Calculated properties

formula; space group; case; theory; remark; result
AsLu₃S₂; No. 164; -; LDA+SOC; -; density of states within about 0.2 eV of the Fermi energy 0.359 states/eV per atom
S₆Sc₃Y; No. 148; -; r2SCAN+rVV10; -; r2SCAN Boltzmann-transport lattice thermal conductivity κl along the best-conducting direction at room temperature 3.47 W/m·K
Hf7TiO16; P-1; electrons; r2SCAN with spin–orbit coupling; The electrons are so heavy that they may hop rather than move in bands, which the calculation assumes; "absolute Seebeck coefficient S(T = 300 K) at doping level N = 1e+18 cm⁻³ -738 μV/K; absolute Seebeck coefficient S(T = 300 K) at doping level N = 1e+19 cm⁻³ -540 μV/K; absolute Seebeck coefficient S(T = 300 K) at doping level N = 1e+20 cm⁻³ -341 μV/K; absolute Seebeck coefficient S(T = 300 K) at doping level N = 1e+21 cm⁻³ -137 μV/K"
I₄PtTl₂; No. 123; -; r2SCAN+rVV10 shifted to the HSE06 gap; -; "zero-frequency electronic refractive index 2.34; ion-clamped dielectric constant 5.47; n(589 nm) 2.49; double refraction at long wavelengths 0.218; birefringence at 589 nm 0.271; optical absorption edge at 1 μm⁻¹ (direct transitions only) 3.11 eV"
Sn4OF6; P212121; -; r²SCAN; -; bulk modulus B0 13 GPa
GaIn₃S₂Se₂; No. 156; tin atom occupying an indium lattice site (site 4 of 6), 1 in 18; DD-r2SCANH; -; "calculated widest DOS gap near the Fermi level EF 0.880 eV; largest single-site spin moment (m_max) 0.142 μB"
Br₂I₄In₂Np; No. 12; -; r2SCAN+rVV10; -; "effective density of states at the valence band edge at room temperature 3.6e+19 cm⁻³; spacing between the uppermost valence band and the next one of like spin 0.15 eV; ΔE to VB top of opposite spin 0.21 eV"
SbSeCl; Cmc21; -; DSH; -; calculated energy gap 1.60 eV
AuNi₃Si₆; No. 166; (0001) surface plane, terminated by Si over Ni; r²SCAN; -; electron work function 4.57 eV
CdMg₃Se₆Zn₂; No. 8; -; DD-r2SCANH; -; "calculated widest DOS gap near the Fermi level EF 3.259 eV; calculated E_gap (HOMO-LUMO) 3.259 eV"
Ac₂MgO₆Rh; No. 14; -; r²SCAN; -; DOS at the Fermi level (SOC included) 0.18 per eV per atom
Ga₄S₂SeTe; -; sheet, -0.75% uniaxial strain along a shortest lattice vector; HSE06+D3(BJ); doubtful; CBM depth below vacuum 3.53 eV
Cs₃F₆W; No. 128; -; r2SCAN+U; -; net magnetization 0.16 T
CIrRh₂Y; No. 123; -; PBEsol; without LO-TO splitting; highest phonon wavenumber at q = 0 (without LO–TO splitting) 525 cm-1
Al₂CTe; No. 115; -; PET-OMAD-S (machine-learned potential); -; lowest optical-branch frequency at the BZ center (negative for an imaginary mode) 149.1 cm-1
CoO₆Sr₂Ta; No. 225; antisite tantalum on the strontium sublattice; r2SCAN with HSE06 band edges; further charges may be stable; "transition level ε(3+/2+) measured from the VBM 2.13 eV; transition level ε(3+/2+) measured down from the CBM 1.85 eV; transition level ε(2+/1+) measured from the VBM 2.76 eV; transition level ε(2+/1+) measured down from the CBM 1.22 eV"
Ag14Mn2Se9; P-3; -; r²SCAN; -; "N_4d(EF) of Ag in states/(eV·Ag atom) 0.004; N_3d(EF) of Mn in states/(eV·Mn atom) 0.005; N_4p(EF) of Se in states/(eV·Se atom) 0.014"
CrMoRh₂; No. 139; -; r²SCAN; -; "magnitude of CQ(Cr) 2.32 MHz; highest nuclear quadrupole resonance frequency of chromium 1.16 MHz; EFG tensor eigenvalue Vzz for Rh 1.69 ×10²¹ V/m²; η of the EFG at Rh 0.00"
Sc₂S₃ (scandium(III) sulfide); No. 70; -; r²SCAN; -; "C44 37.1 GPa; C55 47.4 GPa; C66 39.8 GPa"
C₁₄H₈O₃; No. 15; -; r2SCAN+rVV10; -; "conduction-band effective mass along b 2.0 mₑ; effective mass mn* for electrons 13° away from the a axis 2.8 mₑ; electron effective mass at 13° from c* 3.8 mₑ"
Na2CaZnAs2; Pmc21; -; r2SCAN with spin–orbit coupling; -; "VB split-off energy 0.25 eV; spin splitting ΔEVB 17 meV; VB spin-splitting coefficient α 0.56 eV Å; spin-splitting energy ΔE (CB) 0.00 meV"
La3NiN; Pnma; -; r²SCAN; -; "real dielectric function ε1(633 nm) -1.5; imaginary relative permittivity (2nk) at 633 nm 15"
Al₂CdIn₂O₈Zn; No. 8; -; optPBE-vdW; -; volume per atom 12.2 Å3/atom
CdMgO₆Pt₂; No. 146; -; r²SCAN; -; lowest optical-branch frequency at the BZ center (negative for an imaginary mode) 109.4 cm-1